Simulation summary

According to r²SCAN+rVV10, Pd(111) on SrO(001) (rock salt structure) has a spacing of 2.53 Å. At the r²SCAN+rVV10 level, Ir(001) bonded to Sc2O3(110) (bixbyite structure) shows a spacing of 1.61 Å. According to r²SCAN+rVV10, Ga(010) on HfN(001) (rock salt structure) has a spacing of 2.40 Å. According to r²SCAN+rVV10, Au(111) on SrO-ended SrTiO3(001) (cubic perovskite structure) has a spacing of 2.75 Å. According to r²SCAN+rVV10, Rh(111) bonded to ZrO2(001) (baddeleyite structure) has a spacing of 1.83 Å. At the r²SCAN+rVV10 level, CuZn(110) bonded to Mg-ended KMgF3(001) (cubic perovskite structure) shows a spacing of 2.68 Å. At the r²SCAN+rVV10 level, Ta(110) bonded to Zr-ended CaZrO3(010) (orthorhombic perovskite structure) shows a spacing of 2.08 Å. At the r²SCAN+rVV10 level, Ag(111) bonded to LiYF4(112) (scheelite structure) shows a spacing of 2.43 Å. At the r²SCAN+rVV10 level, Pd(111) bonded to MgGa2O4(001) (spinel structure) shows a spacing of 2.29 Å. At the r²SCAN+rVV10 level, TaN(100)/ML SnS2 (remark: the sheet didn't stay whole) shows a spacing of 2.35 Å and a work function of the contact of 3.13 eV.